Computed values

| crystal | symmetry | functional | result |
|---|---|---|---|
| Al3Ga2BSb2As4 | Cm, no. 8 | DFT-r2SCAN | unit cell volume (24 atoms) 558.2 Å³ |
| rock-salt LiCl | - | DFT-PBEsol | unit cell volume 129.6 Å³; number of atoms in the cell 8 |
| Ba4Bi3HgO12 | R-3 | r2SCAN+rVV10 | unit cell volume (hexagonal axes) 954.6 Å³; number of formula units Z 3; volume per atom 15.91 Å³ |
| Ti2MgC | P6_3/mmc, no. 194 | PET-OMAD-S (machine-learned potential) | unit cell volume 120.0 Å³; number of formula units Z 2 |
| GaSrBa | I4mm, no. 107 | r2SCAN+rVV10 | unit cell volume 237.4 Å³; number of atoms in the cell 6 |
| defect chalcopyrite In2CdTe4 | I-4, no. 82 | DFT-r2SCAN | unit cell volume (14 atoms) 508.8 Å³ |
| Zr2MoC2N | P3m1, no. 156 | DFT (LDA) | unit cell volume (Z = 1) 68.49 Å³ |
| Ru5FeTa6 | Immm, no. 71 | DFT-r2SCAN | unit cell volume 372.5 Å³; number of formula units Z 2; volume per atom 15.52 Å³ |
| Bi2PbK2 | Ibam, no. 72 | DFT-HSE06 | unit cell volume (Z = 4) 890.3 Å³ |
| SnC | P3m1, no. 156 | PET-OMat-S (machine-learned potential) | unit cell volume 459.2 Å³; number of formula units Z 14 |
| Cd2Mg2Se3S | Pmm2, no. 25 | PET-OMat-S (machine-learned potential) | unit cell volume 173.5 Å³; number of formula units Z 1; volume per atom 21.69 Å³ |
| BiAgCs2Br6 | Fm-3m, no. 225 | DFT-PBEsol | unit cell volume 1404 Å³; number of formula units Z 4; volume per atom 35.10 Å³ |
| NbTaSc2O8 | Immm, no. 71 | DFT-PBEsol | unit cell volume 283.3 Å³; number of formula units Z 2 |
| RuCs2Cl6 | Fm-3m, no. 225 | DFT-PBEsol | unit cell volume 1029 Å³; number of atoms in the cell 36 |
| InCoNb2S2 | Pm, no. 6 | DFT-PBEsol | unit cell volume 95.40 Å³; number of atoms in the cell 6 |
| ThIn2O4 | P4/mmm, no. 123 | DFT-r2SCAN | unit cell volume (7 atoms) 118.1 Å³; volume per atom 16.87 Å³ |
| ZnHg2MgTe4 | I-4, no. 82 | r2SCAN+rVV10 | unit cell volume 521.0 Å³; number of formula units Z 2 |
| In6AgBa | P4/mmm, no. 123 | WC | unit cell volume 218.4 Å³; number of atoms in the cell 8 |
| ZrTi3O8 | P-4m2, no. 115 | PET-MAD-S 1.6 (machine-learned potential) | unit cell volume 123.0 Å³; number of formula units Z 1 |
| CuGe3Si | P-3m1, no. 164 | SCAN | unit cell volume 978.0 Å³; number of formula units Z 10 |
| YInNAs | P3m1, no. 156 | DFT-PBEsol | unit cell volume 89.23 Å³; number of atoms in the cell 4 |
| InNi2Co2U | P-4m2, no. 115 | SevenNet-0 (machine-learned potential) | unit cell volume (Z = 2) 169.3 Å³; volume per atom 14.11 Å³ |
| HgAl2Ga2Sb4Te | Pm | SevenNet-l3i5 (machine-learned potential) | unit cell volume 623.2 Å³; number of atoms in the cell 20 |
| zinc-blende SiGe | F-43m, no. 216 | CHGNet 0.3.0 (machine-learned potential) | unit cell volume 177.0 Å³; number of atoms in the cell 8 |
| MgZn2WN4 | I-42m | DFT-r2SCAN | unit cell volume (16 atoms) 197.9 Å³ |
| GdCu6O8I | Fm-3m | r2SCAN+U | unit cell volume 803.8 Å³; number of atoms in the cell 64; volume per atom 12.56 Å³ |
| Si7Ge | P-43m, no. 215 | DFT-PBEsol | unit cell volume (8 atoms) 163.5 Å³ |
| InCdRbIBr5 | P1, no. 1 | DFT-PBEsol | unit cell volume 335.2 Å³; number of formula units Z 1; volume per atom 37.25 Å³ |
| Ga3InZrHf9C6Sb | P3m1, no. 156 | DFT-r2SCAN | unit cell volume (21 atoms) 342.1 Å³ |
| La2SeSF2 | Imm2 | DFT-r2SCAN | unit cell volume 248.2 Å³; number of atoms in the cell 12 |
| Y2AuCd | Fm-3m | DFT-r2SCAN | unit cell volume (Z = 4) 390.5 Å³; volume per atom 24.41 Å³ |
| MgVBr4 | P2/m | PET-OMat-S+D3(BJ) (machine-learned potential) | unit cell volume 152.8 Å³; number of atoms in the cell 6 |